First-principles data

| Crystal | Space group | System | Theory | Remark | Result |
|---|---|---|---|---|---|
| NaHgBrF2 | P2_1/m | - | r2SCAN+rVV10 | - | avg. Bader charge (Na) 0.90 e; avg. Bader charge (Hg) 1.06 e; avg. Bader charge (Br) -0.42 e; avg. Bader charge (F) -0.77 e |
| Ca3Si4P6 | P21/m | - | r²SCAN | - | Eg (r2SCAN, no SOC) 0.56 eV |
| CdGeN2 | Pna2_1 | N self-interstitial (N_i), equilibrated with the crystal's decomposition phases | r2SCAN with HSE06 band edges | further charges may be stable | defect formation energy at mid-gap 3.40 eV |
| Hf4Co2IrCu | R-3m | - | r²SCAN | - | magnitude of CQ(Cu) 1.08 MHz; max. NQR freq. (Cu) 0.540 MHz |
| C16H17AlBrNS | P-1 | - | r2SCAN+rVV10 | - | E above hull 245 meV atom⁻¹; energy of cohesion 4.80 eV per atom; D_calc 1.57 g/cm3 |
| Ba2SeS | R-3m | 300 K | r2SCAN+rVV10 | - | frequency at 50% cumulative lattice thermal conductivity for 100 nm grains 60 1/cm; frequency at 90% cumulative lattice thermal conductivity for 100 nm grains 101 1/cm |
| Ti3ZnAl2 | P4/mmm | - | r²SCAN | - | real permittivity ε′ at 633 nm -0.06; imaginary part of the dielectric function at 633 nm 18 |
| TiZn8Ge3Si4P16 | I-4 | start: r²SCAN | GW (G0W0@r2SCAN) | - | theoretical electronic band gap 1.80 eV |
| YAg2GaS4 | P1 | Y-site Zr (Zr_Y), Wyckoff 1a (0.38, 0.59, 0.97), at the chemical potential limit that most favors the defect | r2SCAN with HSE06 band edges | - | E_f(q = +1, EF = E_VBM) -0.57 eV |
| Nb3Zn3N | Fd-3m | neutral vacant Nb site (Va_Nb), niobium-rich environment | r²SCAN | - | ΔEf 2.78 eV |
| CsRh2O4 | Pmmn | - | r²SCAN | - | Rh–O nearest-neighbor distance 2.01 angstrom; Cs–O nearest-neighbor distance 2.89 angstrom |
| CuInW2O8 | C2/c | 300 K | r²SCAN | - | phonon thermal conductivity 3.3 W/mK; phonon thermal conductivity of the isotopically pure crystal 3.3 W/mK; polycrystalline lattice thermal conductivity (100 nm grain size) 2.6 W/mK; lattice thermal diffusivity αL 1.2 mm²/s; isochoric heat capacity Cv 2.71 MJ/(m³ K); heat-capacity-weighted anharmonic phonon linewidth as a percentage of frequency 2.4 |
| TiMo2 | Fd-3m | - | TPSS | - | density of states N(E) averaged over approximately EF ± 0.2 eV 0.578 states/eV per atom |
| ZrTi2O6 | P1 | - | r2SCAN+U | - | cell volume per atom 10.9 A^3/atom |
| BiIF2 | P-3m1 | - | HSE06 | - | Nv*K* for holes (HSE06) 1.9; smallest eigenvalue of the HSE06 hole effective mass tensor 0.63 m₀; largest principal hole effective mass (HSE06) 11.57 m₀; HSE06 minimum direct VB1–VB2 splitting near the VBM 0.40 eV; assured hole Fermi surface complexity factor (HSE06) 1.9; assured hole density-of-states effective mass (HSE06) 1.42 m₀ |
| Y2Au3Al4Si2 | Cmmm | - | r²SCAN | - | ε2 at 3 eV excluding the intraband (Drude) term 13; ε2 at 5 eV excluding the intraband (Drude) term 7.6 |
| MgBeTe2 | P-4m2 | - | r2SCAN+rVV10 | - | cell volume per atom 27.6 A^3/atom |
| cubic CdSe(110) covered by InF3(10-14) | - | - | r2SCAN+rVV10 | - | work of separation (WoS) 0.83 J/m^2; minimum atom–atom distance between film and substrate 2.25 angstrom; interfacial dipole 1.04 eV |
| Pb2YSbO6 | C2/c | - | r²SCAN | - | lead 6s occupation number per atom 1.8; VBM-referenced center of mass of the occupied Pb 6s partial DOS -5.50 eV; lead 6p occupation number per atom 0.9; VBM-referenced center of mass of the occupied Pb 6p partial DOS -2.75 eV; yttrium 4d occupation number per atom 1.2; VBM-referenced center of mass of the occupied Y 4d partial DOS -3.37 eV |
| LaZnAl6 | P4/mmm | - | r²SCAN | - | elastic tensor component C11 109 GPa; elastic tensor component C12 41.2 GPa; elastic tensor component C13 54.8 GPa; elastic tensor component C33 149 GPa; elastic tensor component C44 52.8 GPa; elastic tensor component C66 37.4 GPa |
| V2Pd2C | R-3m | - | r²SCAN | - | magnitude of CQ(Pd) 151 MHz; max. NQR freq. (Pd) 45.4 MHz; Vzz(C) 0.41 ×10²¹ V/m²; quadrupole asymmetry parameter for carbon 0.00 |
| CsTmZnSe3 | Cmcm | vacant Se site (Va_Se), 8f site at (0, 0.38, 0.56), most favorable growth conditions for the defect | r2SCAN+rVV10 with HSE06 band edges | further charges may be stable | E_f(q = +2, EF = E_VBM) -0.62 eV; E_f(q = +1, EF = E_VBM) 0.44 eV; E_f(q = 0, EF = E_VBM) 1.63 eV |
| ZnAu2F12 | C2/c | - | r²SCAN | - | formation energy -1.34 eV per atom |
| Sr8Fe2Ru2O13 | C2/m | 600 K | r2SCAN+U | - | frequency ω at which the normalized cumulative κL reaches 50% 63 1/cm; frequency ω at which the normalized cumulative κL reaches 90% 196 1/cm |
| BaSc2S4 | Pnma | positive charge carriers (holes) | HSE06 + spin-orbit coupling | - | maximum power factor per unit relaxation time (PF/τ) for Seebeck magnitudes ≥ 100 μV/K at 300 K 5.1 ×10¹⁰ W/(m K² s) |
| TlPb2BrCl4 | C2/m | - | HSE06 | - | theoretical electronic band gap 3.69 eV |
| CdZn2S3 | I-4m2 | +3% equibiaxial strain in (001) | vdW-DF-cx | - | energy relative to the unstrained structure 7.573 meV atom⁻¹; ⟨σ∥⟩ (tension positive) 1.863 GPa |
| Mn2TaGe | I4/mmm | - | r²SCAN | - | unscreened Drude plasma energy 3.11 eV; smallest principal value of unscreened ħω_p 2.96 eV; lowest plasmon energy ħω_pl 19.38 eV; plasmonic quality factor −ε1/ε2 at 633 nm 0.03; solar energy absorption of an opaque layer 41 %; light transmittance τv of a 10 nm layer 19 % |
| BaMg2IrZn | P4/mmm | - | r²SCAN | - | formation energy -0.29 eV per atom |
| orthorhombic ZnGeN2 | Pna21 | - | r²SCAN | - | Fröhlich coupling constant α for electrons 0.470; binding energy of the electron polaron 40 meV; m*_pol (electron) 0.22 m₀; Frohlich coupling strength for holes 1.30; Eb (hole polaron) 112 meV; h⁺ polaron eff. mass 1.9 m₀ |
| C54 RuAl2 | - | - | LAK | - | cell volume per atom 14.0 A^3/atom |
| Y4SiAsSe2 | P2/m | - | r²SCAN | - | Y 4d contribution to N(EF) in states per eV per Y atom 0.36; Si 3p contribution to N(EF) in states per eV per Si atom 0.094; As 4s contribution to N(EF) in states per eV per As atom 0.002; As 4p contribution to N(EF) in states per eV per As atom 0.055; Se 4p contribution to N(EF) in states per eV per Se atom 0.050 |